SrCa2VF8 (P2/m)
functional: r2SCAN+U
volume: 13.7 Å³ per atom

W3V8Ti (#156)
functional: r2SCAN
absorption of a small sphere in water (400 to 700 nm): 9.1 μm²/μm³
absorption of a small sphere in water (700 to 1350 nm): 2.8 μm²/μm³

NiAs-type barium oxide (#194)
functional: r2SCAN
lowest optical phonon at the zone centre (negative if imaginary): 79.17 cm⁻¹
mean electronic relative permittivity: 4.179
long-wavelength refractive index (mean over directions): 2.044
birefringence (extraordinary less ordinary index): 0.046
lab value: BaO (Fm-3m): electronic permittivity = 3.9 (from n squared), refractive index = 1.98 (at 589 nm, made by fusion)

iridarsenite (iridium diarsenide)
functional: r2SCAN
electrons per atom (filled shells, Ir 5d): 7.9
band centre from the valence band top (filled shells, Ir 5d): -3.14 eV
electrons per atom (filled shells, As 4s): 1.7
band centre from the valence band top (filled shells, As 4s): -11.14 eV
electrons per atom (filled shells, As 4p): 3.4
band centre from the valence band top (filled shells, As 4p): -3.67 eV

Al2ZnCa8 (#12)
functional: r2SCAN
shear modulus: 16.9 GPa
Young's modulus: 41.6 GPa
Poisson ratio: 0.23
density: 2.07 g/cm³
hydrostatic bulk modulus: 25.3 GPa
universal anisotropy index: 0.92

LuTeH (#187)
functional: PBEsol
shear modulus (Hill average): 62.72 GPa
Young's modulus (Hill average): 149.2 GPa
elastic constant C11: 151.7 GPa
elastic constant C12: 40.60 GPa
elastic constant C13: 43.86 GPa
elastic constant C33: 161.5 GPa

Ir2TiHfLa (#119)
functional: r2SCAN
elastic constant (C11): 181 GPa
elastic constant (C12): 127 GPa
elastic constant (C13): 114 GPa
elastic constant (C33): 184 GPa
elastic constant (C44): 23.2 GPa
elastic constant (C66): 43.2 GPa

Ni6CuNb (#65), at a pressure of 8 GPa
functional: r2SCAN
remark: without LO-TO splitting
top optical phonon: 299 cm⁻¹

BiCdP (#24)
functional: vdW-DF3-opt2
density of states within about 0.2 eV of the Fermi level: 0.052 states/eV per atom

HgGeF6 (P-1)
functional: r2SCAN
electronic permittivity by r2SCAN: 2.72

TaMnBa2O6 (#225)
functional: revTPSS
density of states within about 0.2 eV of the Fermi level: 0.176 states/eV per atom
spin polarisation near the Fermi level: 100 %
largest spin moment on one atom: 3.639 μB

NaInAsO4F (#15)
functional: r2SCAN
nearest neighbours (As–O): 1.69 Å
nearest neighbours (In–F): 2.11 Å
nearest neighbours (Na–F): 2.20 Å

InOF (Fddd), (101) surface
functional: r2SCAN
surface energy: 0.91 J/m²

GaBiS3 (#40), CB electrons
functional: HSE06+SOC
Seebeck coefficient at 900 K (doping 1e+18 per cm³): -602 μV/K
Seebeck coefficient at 900 K (doping 1e+19 per cm³): -406 μV/K
Seebeck coefficient at 900 K (doping 1e+20 per cm³): -227 μV/K
Seebeck coefficient at 900 K (doping 1e+21 per cm³): -100 μV/K

UMgLi2Te4 (#10)
functional: r2SCAN+rVV10
volume: 27.5 Å³ per atom

Al4AgCa (#63)
functional: r2SCAN
width of hyperbolic range: 0.00 eV
mean interband ε2 from 800 to 2500 nm: 48

Hf4CuSi4 (C2/m)
functional: r2SCAN
unscreened plasma energy of free electrons: 3.35 eV
least unscreened plasma energy over polarisations: 3.19 eV
lowest plasmon: 18.95 eV
sunlight absorbed by an opaque piece: 47 %
daylight through a 10 nm film: 24 %
width of hyperbolic range: 0.00 eV

CrGeVO6 (P42nm)
functional: r2SCAN+U
rms displacement at 298 K (O, c): 0.060 Å
rms displacement at 298 K (O, perpendicular to c): 0.069 Å

TiV4C4 (#87)
functional: PBEsol
lowest optical phonon at the zone centre (negative if imaginary): 208.2 cm⁻¹

Zn3La2Ca2 (#166)
functional: r2SCAN
states at the Fermi level: 0.56 per eV per atom

K(110) on B-ended ReB2(0001) (rhenium diboride structure)
functional: r2SCAN+rVV10
work of separation: 1.44 J/m²
work of adhesion (at most twice the metal's surface energy): 0.26 J/m²
contact angle: 0 degrees
spacing: 2.55 Å

Sr12Mn6O23 (P-1)
functional: r2SCAN+U
electrons per atom (filled shells, Mn 3d): 4.8
band centre from the valence band top (filled shells, Mn 3d): -3.87 eV
electrons per atom (filled shells, O 2p): 5.2
band centre from the valence band top (filled shells, O 2p): -2.17 eV

CdMg2Sb2 (#156)
functional: r2SCAN+rVV10 shifted to the HSE06 gap
refractive index at 589 nm (across c): 4.62
refractive index at 589 nm (along c): 5.03

VCaNO2 (#140), at the lattice parameters of CaTaNO2
functional: LDA
density of states within about 0.2 eV of the Fermi level: 0.240 states/eV per atom

RbCdCO3F (#188)
functional: r2SCAN
energy above hull: 0.0 meV/atom
cohesive energy: 4.62 eV/atom
density: 4.29 g/cm³

ordered Hf0.5Zr0.5S3 (#6), for T = 600 K
functional: r2SCAN+rVV10
lattice thermal conductivity within one 100 nm grain (a): 3.3 W/(m K)
lattice thermal conductivity within one 100 nm grain (b): 6.6 W/(m K)
lattice thermal conductivity within one 100 nm grain (c): 0.50 W/(m K)

Cu2TlKBr4 (#23)
functional: HSE06
theoretical least direct gap: 3.87 eV
theoretical band gap with spin-orbit coupling: 3.17 eV
theoretical least direct gap with spin-orbit coupling: 3.17 eV

In4CuIr (#123)
functional: r2SCAN
volume: 21.1 Å³ per atom

MgIrZn (Imma)
functional: r2SCAN
remark: metallic, and in good metals electrons carry most of the heat
electronic thermal conductivity by Wiedemann Franz at 300 K: 38 W/(m K)
bulk over shear modulus: 2.32
longitudinal sound speed: 4.71 km/s
transverse sound speed: 2.47 km/s
mean sound speed: 2.76 km/s
Debye temperature: 329 K
minimum lattice thermal conductivity: 0.86 W/(m K)

AmCrSrO4 (#107)
functional: r2SCAN+U shifted to the HSE06 gap
theoretical onset above band gap: 0.03 eV
onset of direct absorption at 10 per μm: 3.20 eV
direct absorption at 589 nm: 0.00 per μm
efficiency of an ideal solar cell 0.5 μm thick by direct absorption: 7.5 %

CsNO2 (P3121), Cd on Cs's site, in equilibrium with the phases into which the crystal would decompose
functional: r2SCAN with HSE06 band edges
remark: further charges may be stable
formation energy with Fermi level in mid gap: 3.51 eV

ZnCrF5 (P21/c)
functional: r2SCAN+U
effective density of valence states at 300 K: 9.5e+20 per cm³
distance to the next valence band of its spin: 0.00 eV
distance to the valence top of the other spin: 1.56 eV